Q: What does SevenNet-l3i5 (machine-learned potential) give for Ga2Zr2Hf in P4/mbm, tetragonal?
A: The unit cell volume is 199.3 Å³, the number of formula units Z is 2 and the volume per atom is 19.93 Å³.

Q: What does r2SCAN give for AlCuPt2 in Fm-3m, cubic?
A: The cell volume is 220.2 Å³ and the number of formula units Z is 4.